First-principles data

Task: estimate the SevenNet-l3i5 (machine-learned potential) result for lead tin hafnium oxide (PbSnHf2O6) in P4/mmm.
Answer: unit cell volume 143.0 Å³ and number of atoms in the cell 10

Task: estimate the DFT (r2SCAN) result for La5O4(TeO3)2Cl3 in C2/m.
Answer: volume of the conventional unit cell (Z = 2) 770.0 Å³